DFT results

Task: estimate the r2SCAN+rVV10 result for Ag1 Cl4 Cs1 Rb1 [No. 63].
Answer: wavelength (dip in reflectance) 400 nm and reflectance (dip in reflectance) 2 %

Q: What does r2SCAN meta-GGA give for Mg9 Si5 [No. 167]?
A: The energy of formation is -0.13 eV per atom.

Q: What does r2SCAN with HSE06 band edges give for the point defect As_{i} in Al2 As4 Ca3 [No. 15]?
A: The emission width at 300 K (electron capture at charge 0) is 0.33 eV.

Q: What does r2SCAN meta-GGA give for Zr2AlC MAX phase [P63/mmc]?
A: The states at the Fermi level per eV per atom of its element (Zr 4d) is 0.45, the states at the Fermi level per eV per atom of its element (Al 3p) is 0.14 and the states at the Fermi level per eV per atom of its element (C 2p) is 0.033.

Q: What does r2SCAN meta-GGA give for Ce2 Ir4 Li1 Si3 [No. 115]?
A: The electrons per atom (filled shells, Si 3p) is 2.8 and the band centre from the Fermi level (filled shells, Si 3p) is -4.02 eV.

Task: estimate the DFT (PBEsol) result for NpNi2Ge2 [I4/mmm] (remark: not the ground state).
Answer: spin polarisation near the Fermi level 57.14 %

Q: What does r2SCAN meta-GGA give for C4 Si2 Ti1 V1 [No. 156]?
A: The density is 3.734 g/cm³, the mean distance to the nearest neighbour is 1.909 Å, the lattice constant a is 3.151 Å, the lattice constant c is 10.50 Å and the mean distance from the V site to its 4 nearest neighbours is 1.944 Å.

Q: What does r2SCAN meta-GGA give for the (100) surface of SrPtIn6 [P4/mmm] (ending in half a plane of In over SrPtIn2)?
A: The work function is 4.11 eV.

Q: What does r2SCAN+rVV10 give for C14H10N2NiO4S4 [No. 2]?
A: The bulk modulus is 24 GPa.

Q: What does r2SCAN meta-GGA give for Sb2O5 [C2/c] (at 600 K)?
A: The lattice thermal conductivity is 7.7 W/(m K), the isotopically pure lattice thermal conductivity is 7.7 W/(m K), the lattice thermal conductivity in 100 nm grains is 5.5 W/(m K), the lattice thermal diffusivity is 2.4 mm²/s, the isochoric heat capacity is 3.26 MJ/(m³ K) and the heat capacity weighted anharmonic linewidth percent of frequency is 2.5.

Task: estimate the r2SCAN+rVV10 result for Pm1 S6 Tl3 Y2 [No. 12].
Answer: electron density of states mass 3.6 m_e, effective density of conduction states at 300 K 1.7e+20 per cm³, distance to the next conduction band 0.00 eV, hole mass 0.36 m_e, hole density of states mass 0.39 m_e and effective density of valence states at 300 K 6.2e+18 per cm³

Task: estimate the r2SCAN meta-GGA result for Ca1 Co1 La2 Sn1 [No. 123].
Answer: permittivity at 633 nm (ε1) -0.15 and permittivity at 633 nm (ε2) 14

Task: estimate the r2SCAN+rVV10 result for Ba1 Br8 Ca2 Ge1 [No. 10].
Answer: quadrupole coupling size (Ca) 0.762 MHz, highest NQR line (Ca) 0.158 MHz, field gradient Vzz (Ge) 2.54 ×10²¹ V/m², field gradient's asymmetry (Ge) 0.27, quadrupole coupling size (Ge) 12.0 MHz and highest NQR line (Ge) 2.00 MHz

Q: What does r2SCAN meta-GGA give for BaRuGaP [P4/nmm]?
A: The nearest neighbours (Ru–P) is 2.32 Å, the nearest neighbours (Ga–Ga) is 2.83 Å and the nearest neighbours (Ba–P) is 3.34 Å.

Q: What does r2SCAN meta-GGA give for O4 Os1 Sc1 [No. 18]?
A: The largest altermagnetic splitting is 0.26 eV, the mean altermagnetic splitting is 0.051 eV and the lead of the best altermagnetic order over the best other is 0.7 meV per magnetic atom.

Q: What does r2SCAN meta-GGA give for Ba2V2O7 [P-1]?
A: The electron density of states mass is 18 m_e, the effective density of conduction states at 300 K is 1.9e+21 per cm³, the distance to the next conduction band is 0.11 eV, the hole mass is 5.6 m_e, the hole density of states mass is 9.1 m_e and the effective density of valence states at 300 K is 6.9e+20 per cm³.

Q: What does HSE06 + SOC give for negative charge carriers (e⁻) in N2 Ni1 Se2 [No. 12]?
A: The Seebeck coefficient at 300 K (doping 1e+18 per cm³) is -577 μV/K, the Seebeck coefficient at 300 K (doping 1e+19 per cm³) is -483 μV/K, the Seebeck coefficient at 300 K (doping 1e+20 per cm³) is -290 μV/K and the Seebeck coefficient at 300 K (doping 1e+21 per cm³) is -120 μV/K.

Task: estimate the r2SCAN+U result for C2 Fe1 Li6 Mn1 O14 P2 [No. 6].
Answer: energy above hull 57 meV/atom and density 2.86 g/cm³

Task: estimate the r2SCAN meta-GGA result for H7 Mg2 Na1 Ru1 [No. 194].
Answer: electron density of states mass 1.8 m_e, effective density of conduction states at 300 K 6.1e+19 per cm³, distance to the next conduction band 0.31 eV, hole mass 18 m_e, hole density of states mass 28 m_e and effective density of valence states at 300 K 3.7e+21 per cm³

Q: What does Eliashberg theory (on r2SCAN's linear response, with PBEsol's spin-orbit correction) give for C2 Ta1 Zr1 [No. 166]?
A: The coherence length without defects in r2SCAN, with any correction for spin-orbit coupling is 158 nm, the product of λ and the phonons' mean square energy in r2SCAN, with any correction for spin-orbit coupling is 1246 meV² and the logarithmic mean energy of the phonons that couple is 30.0 meV.

Q: What does r2SCAN+rVV10 give for C12H16Cl4N2Pd [No. 12]?
A: The nearest neighbours (N–H) is 1.03 Å, the nearest neighbours (H–C) is 1.08 Å, the nearest neighbours (C–C) is 1.37 Å and the nearest neighbours (Pd–Cl) is 2.32 Å.

Task: estimate the DFT (PBEsol) result for As2 Ga1 In2 N1 [No. 119].
Answer: bulk modulus 78 GPa

Q: What does r2SCAN+rVV10 give for cubic ZrO2(110) on an orthorhombic BiVO4(010) substrate?
A: The work of separation is 1.21 J/m², the shortest distance across is 2.10 Å and the interface dipole is -0.602 eV.

Task: estimate the r2SCAN meta-GGA result for Ca1 Mg1 O4 Sn1 [No. 74].
Answer: rms displacement at 298 K (Sn, a) 0.072 Å, rms displacement at 298 K (Sn, b) 0.063 Å, rms displacement at 298 K (Sn, c) 0.068 Å, rms displacement at 298 K (O, a) 0.087 Å, rms displacement at 298 K (O, b) 0.082 Å and rms displacement at 298 K (O, c) 0.085 Å